DFT results

formula, space group, method, unit cell volume (Z = 1) [Å³]
MnCoPtNi, "Pmm2, No. 25", SevenNet-0 (machine-learned potential), 48.99